Computed values

Compound; Symmetry; System; Theory; Result
PbGeSeO6; P312; +0.75% uniaxial strain along [0001]; HSE06 hybrid DFT; "lattice constant a 4.905 Å; lattice constant c 5.559 Å; density 6.520 g/cm³; mean distance to the nearest neighbour 1.893 Å; shortest distance from Pb to its first shell of neighbours 2.565 Å; longest distance from Pb to its first shell of neighbours 2.565 Å"
intermetallic LiZrPtGa; F-43m; -; HSE06 hybrid DFT; "lattice constant a 6.299 Å; density 9.646 g/cm³; mean distance to the nearest neighbour 2.728 Å"
TlBr2I; P63/mmc; -; HSE06 hybrid DFT; "lattice constant a 5.348 Å; lattice constant c 16.57 Å; density 3.975 g/cm³; mean distance to the nearest neighbour 2.876 Å"
CsMg3ZnPAs2; Pmm2; -0.5% biaxial strain in the (010) plane; r2SCAN meta-GGA; "lattice constant a 4.254 Å; lattice constant b 4.436 Å; lattice constant c 10.63 Å; density 3.741 g/cm³; mean distance to the nearest neighbour 2.725 Å; shortest distance from Zn to its first shell of neighbours 2.483 Å"